DFT (r2SCAN) gives Ba2CeO4 (Pbam) a net magnetic moment of 0.00 μB per atom.

DFT (r2SCAN) gives tetragonal KMg₃GeAs (P4/nmm, #129) a net magnetic moment of 0.00 μB per atom.

DFT (r2SCAN) predicts that ZrTiW4 (F-43m) has a net magnetic moment of 0.00 μB per atom.

hybrid DFT (HSE06) predicts that triclinic copper silver bismuth oxide (CuAgBiO₄) (P1̄, #2) has a net magnetic moment of 0.14 μB per atom.

DFT (r2SCAN) gives tetragonal titanium telluride (Ti₃Te₂) (I4/mmm, #139) a net magnetic moment of 0.00 μB per atom.

r²SCAN+rVV10 gives Ag2CdSiSe2S2 (C2) a net magnetic moment of 0.00 μB per atom.

r²SCAN+rVV10 gives orthorhombic Cd₅Se₄S (Cmc2₁, #36) a net magnetic moment of 0.00 μB per atom.

HLE17 gives trigonal intermetallic ReFeNi (P3m1, #156) (remark: not the ground state) a net magnetic moment of 0.93 μB per atom.

DFT (r2SCAN) predicts that hexagonal Si₃TeO₉ (P6₃/m, #176) has a net magnetic moment of 0.00 μB per atom.

DFT (r2SCAN) predicts that monoclinic sodium plutonium oxide (Na₅PuO₆) (C2/m, #12) has a net magnetic moment of 0.08 μB per atom.

DFT (r2SCAN) predicts that hexagonal intermetallic Nb₂CoAl₃ (P6₃/mmc, #194) (remark: the magnetic order is undecided) has a net magnetic moment of 0.00 μB per atom.

HSE12s gives cubic intermetallic ZrCoNi₄ (F4̄3m, #216) (at a pressure of 2.5 GPa) (remark: doubtful: the run may have ended in a false, metastable or unconverged electronic or spin state) a net magnetic moment of 0.64 μB per atom.

DFT (LDA) gives monoclinic KNiSbBr₂Cl₄ (C2, #5) a net magnetic moment of 0.22 μB per atom.

DFT (r2SCAN) predicts that tetragonal intermetallic Ti₄Co₅Cu (P4/mmm, #123) has a net magnetic moment of 0.00 μB per atom.

r²SCAN+U predicts that Mn2FeO3 (C2/m) has a net magnetic moment of 0.00 μB per atom.

DFT (r2SCAN) gives TiCo5 (P4/mmm) a net magnetic moment of 1.11 μB per atom.